Computed values

At the GGA-PBEsol level, orthorhombic WTa2Si6 (C222) shows a conventional cell volume (Z = 2) of 251.3 Å³ and a volume per atom of 13.96 Å³.
According to HSE, tetragonal Co2Ti5Ta (P-4m2) has a unit cell volume of 118.8 Å³, a number of atoms in the cell of 8 and a volume per atom of 14.85 Å³.
According to PET-OMat-S (machine-learned potential), β-Ge3N4 (P63/m) has a volume of the unit cell of 177.9 Å³, a number of atoms in the cell of 14 and a volume per atom of 12.71 Å³.
According to SCAN, Hf2TiAl (P4/mmm) has a cell volume (Z = 1) of 74.05 Å³ and a volume per atom of 18.51 Å³.
According to r2SCAN+U, MgCoP2O7 (C2) has a cell volume (Z = 2) of 236.3 Å³ and a volume per atom of 10.74 Å³.
At the r²SCAN level, LaGeNO2 (I212121) shows a volume of the conventional unit cell of 232.4 Å³ and a number of atoms in the cell of 20.
At the r²SCAN level, orthorhombic ZrWSi2 (Imm2) shows a unit-cell volume of 132.4 Å³, a number of formula units Z of 2 and a volume per atom of 16.56 Å³.
At the r2SCAN+D3(BJ)-ATM level, tetragonal rubidium calcium fluoride (RbCaF3) (P4/mbm) shows a unit cell volume (Z = 2) of 173.4 Å³ and a volume per atom of 17.34 Å³.